Computed values

With r2SCAN+D3(BJ), we obtain for an atomically thin sheet of GeP (2L, parallel, top-layer P over bottom-layer Ge) an adhesion energy between the two layers of 0.308 J/m^2.